According to MACE-MPA-0 (machine-learned potential), Ag3Sb2 (Ibam) has a cell volume (Z = 4) of 474.4 Å³.
At the r2SCAN+rVV10+SOC level, CdSnSr (P6_3mc, No. 186) shows a cell volume of 171.7 Å³ and a number of formula units Z of 2.
According to DFT-PBE, AgLa2Sc (Fm-3m, No. 225) has a cell volume of 469.0 Å³, a number of atoms in the cell of 16 and a volume per atom of 29.31 Å³.
At the DFT-HSE06 level, Cd2Ge3 (C2/m) shows a cell volume (Z = 2) of 210.0 Å³ and a volume per atom of 21.00 Å³.
At the DFT-r2SCAN level, Pd14Y5 (C2/m, No. 12) shows a cell volume (Z = 2) of 680.2 Å³.
According to MACE-MPA-0 (machine-learned potential), Ag3CuGa8V2Zr2 (Fmm2, No. 42) has a cell volume of 1081 Å³ and a number of atoms in the cell of 64.
According to DFT-r2SCAN, GeW2 (Pmma, No. 51) has a cell volume of 1438 Å³ and a number of atoms in the cell of 78.
At the SevenNet-0 (machine-learned potential) level, Pb3Cd3Se2STe3 (Cm) shows a cell volume (24 atoms) of 685.5 Å³ and a volume per atom of 28.56 Å³.